Calculated properties

We ran r2SCAN0 on ZnGa2STe2Se (P1) (-0.8% biaxial strain in the (100) plane) and found that its computed minimum vertical band gap is 2.756 eV.

We ran r2SCAN+rVV10 on CH<sub>5</sub>N<sub>7</sub>O<sub>3</sub> (No. 15) and found that its number of electrons in occupied 2p states per C atom is 1.7, its centroid of the occupied C 2p PDOS (E<sub>VBM</sub> = 0) is -6.20 eV, its number of electrons in occupied 1s states per H atom is 0.5, its centroid of the occupied H 1s PDOS (E<sub>VBM</sub> = 0) is -7.83 eV, its number of electrons in occupied 2p states per O atom is 4.5 and its centroid of the occupied O 2p PDOS (E<sub>VBM</sub> = 0) is -3.03 eV.

We ran hybrid DFT (HSE06) on ZnHg<sub>3</sub>Te<sub>4</sub> (No. 160) (on the lattice of ZnCd3Te4) and found that its computed band gap is 0.28 eV.

When Sr<sub>3</sub>In<sub>2</sub>As<sub>4</sub> (No. 12) is calculated with r2SCAN+rVV10, the E<sub>form</sub> is -1.01 eV atom⁻¹.

We ran HSE06 with r2SCAN's spin-orbit shift on a MgCl<sub>2</sub>/GeI<sub>2</sub> heterobilayer and found that its computed bandgap of GeI<sub>2</sub> is 2.66 eV and its computed bandgap of MgCl<sub>2</sub> is 7.44 eV.

When C<sub>9</sub>H<sub>4</sub>OF<sub>4</sub> (No. 1) is calculated with r2SCAN+rVV10, the number of electrons in occupied 2p states per C atom is 2.5, the centroid of the occupied C 2p PDOS (E<sub>VBM</sub> = 0) is -5.14 eV, the number of electrons in occupied 1s states per H atom is 0.7, the centroid of the occupied H 1s PDOS (E<sub>VBM</sub> = 0) is -5.75 eV, the number of electrons in occupied 2p states per O atom is 4.2 and the centroid of the occupied O 2p PDOS (E<sub>VBM</sub> = 0) is -4.30 eV.

When Pt<sub>2</sub>ZrGa (No. 225) is calculated with DFT (r2SCAN), the CIELAB lightness L* is 69, the colour parameter a* is 1, the b* is 5 and the colour coordinate C* (CIELAB) is 6.

When Ag<sub>4</sub>HgCl<sub>8</sub> (No. 2) is calculated with r2SCAN+rVV10, the density of states at the Fermi energy is 0.40 per eV per atom.

When Bi<sub>6</sub>FeTi<sub>4</sub>O<sub>18</sub> (No. 42) is calculated with r2SCAN+U, the energy above the convex hull is 49 meV/atom, the D<sub>calc</sub> is 7.68 g/cm^3 and the energy of formation including the spin-orbit interaction is -2.071 eV atom⁻¹.

We ran r2SCAN+rVV10 on KPbSCl (R3m) and found that its first-neighbor distance r(Pb–S) is 2.83 Å and its first-neighbor distance r(K–Cl) is 3.07 Å.

When monoclinic LaScTa2O8 (lanthanum scandium tantalum oxide) (C2) is calculated with G0W0+BSE (remark: doubtful), the lowest direct exciton binding energy is 0.632 eV, the optical gap (lowest bright exciton) is 5.563 eV and the index of refraction n at a wavelength of 589 nm accounting for electron-hole attraction is 2.182.

We ran DFT (r2SCAN) on V<sub>Ba</sub><sup>0</sup> in BaAg<sub>5</sub>In (No. 62) (Ba-rich) and found that its defect formation energy is 2.67 eV.

We ran r2SCAN with HSE06 band edges on O on S's site in Tb2S3 (Pnma) (site 4c at 0.27 0.25 0.2, in the growth that favours it most) and found that its defect formation energy at the valence band maximum (q = +2) is 1.41 eV and its defect formation energy at the valence band maximum (q = 0) is 1.25 eV.

We ran r2SCAN+D4 on cubic Cu<sub>3</sub>N (remark: the highest polar mode's) and found that its TO phonon wavenumber at the Brillouin zone centre is 680 cm⁻¹.

We ran r2SCAN with HSE06 band edges on O<sub>F</sub> in rhombohedral SmOF (remark: 4f levels left out) and found that its (0/1-) acceptor level above the valence band is 1.12 eV and its (0/1-) acceptor level below the conduction band is 5.12 eV.

We ran r2SCAN with HSE06 band edges on Pm<sub>Zn</sub> in Zn<sub>4</sub>P<sub>6</sub>ON<sub>12</sub> (No. 217) (in equilibrium with the phases into which the crystal would decompose) (remark: further charges may be stable) and found that its formation energy (E<sub>F</sub> = E<sub>g</sub>/2) is 2.65 eV.